r2SCAN+D3 predicts that Ta2Te3 (C2/m) has a density of 9.42 g/cm³, an energy above competing phases of -21 meV/atom and a states at Fermi level of 0.31 per eV per atom.

r2SCAN+rVV10 predicts that amorphous 66.3SnO2·22.7In2O3·11ZnO (remark: a learned potential made the glass) has a density of 6.621 g/cm³, a Young's modulus of 115 GPa, a mean coordination of the cations of 5.64, a mean bond length of 2.098 Å and a formation energy of -1.75 eV/atom.